Calculated properties

full-Heusler Ni2HfSn [Fm-3m] | LAK | unit cell volume: 251.7 Å³ | number of atoms in the cell: 16
BaCF [#12] | PBEsol | unit-cell volume (Z = 4): 252.4 Å³ | volume per atom: 21.03 Å³
Y4Sb3Bi [Cmmm] | r2SCAN | conventional cell volume: 485.6 Å³ | number of atoms in the cell: 16 | volume per atom: 30.35 Å³
Mg3Zn3SSe5 [P3m1] | PET-OMAD-S (machine-learned potential) | conventional cell volume (12 atoms): 283.3 Å³
Cs2F5FeRb [#127] | PBE+U | unit cell volume: 429.1 Å³ | number of atoms in the cell: 18
Ac2Cu2In [P4/mbm] | r2SCAN | unit-cell volume (10 atoms): 268.6 Å³
SnGe5Te6 [P2/m] | PBEsol | cell volume V: 319.6 Å³ | number of formula units Z: 1
Ca4Zn2Cd2AsP3 [Pm] | HSE06 | unit cell volume: 280.3 Å³ | number of formula units Z: 1
CrN2Zn [#186] | r2SCAN | conventional cell volume (Z = 2): 74.11 Å³ | volume per atom: 9.264 Å³
N3Nb2Ta [#155] | SCAN | volume of the conventional unit cell (hexagonal axes, Z = 3): 196.6 Å³ | volume per atom: 10.92 Å³
Be3Mn [#123] | r2SCAN | cell volume V (4 atoms): 34.64 Å³
GdMnPb [#194] | PBE (remark: not the ground state) | volume of the conventional unit cell: 143.7 Å³ | number of atoms in the cell: 6
Ge2NbO6Ti [#146] | rVV10 | cell volume V (hexagonal axes): 435.1 Å³ | number of formula units Z: 3
BaSr3Ga4Si4 [P-6m2] | PET-OMAD-S (machine-learned potential) | volume of the unit cell (12 atoms): 286.2 Å³
CoMoRu3Ti3 [#99] | PBEsol | conventional cell volume: 110.8 Å³ | number of atoms in the cell: 8 | volume per atom: 13.86 Å³
ordered Ge0.5Si0.5O2 [#5] | rSCAN | cell volume V: 373.1 Å³ | number of atoms in the cell: 24
BaCd3Te4 [#65] | PBEsol | unit cell volume: 489.7 Å³ | number of atoms in the cell: 16
BRu3Ta [#221] | r2SCAN | unit cell volume: 66.05 Å³ | number of atoms in the cell: 5
N16Nb3Zr13 [#221] | PBEsol | cell volume V (Z = 2): 738.6 Å³
cubic perovskite HfO3Sn | PET-OMAD-S (machine-learned potential) | unit-cell volume: 68.66 Å³ | number of atoms in the cell: 5
LaO4ScSr [#36] | r2SCAN | cell volume (Z = 4): 413.0 Å³
Co2ZrSi2 [Fmmm] | HSE06 | volume of the unit cell (20 atoms): 262.2 Å³
Sc2SeTe2 [R3m] | LDA | volume of the conventional unit cell (hexagonal axes): 395.7 Å³ | number of formula units Z: 3 | volume per atom: 26.38 Å³
HgLiNaO2 [#129] | r2SCAN | cell volume V (Z = 2): 172.4 Å³